DD-r2SCANH with spin-orbit coupling gives Hf2TiO6 in Pbcn a difference between the lowest direct and fundamental band gaps (E_dir − Eg) in DD-r2SCANH of 0.03 eV.